{"formula": "wurtzite magnesium telluride", "xc": "r²SCAN+rVV10", "theoretical non-polar reference's band gap [eV]": 1.17}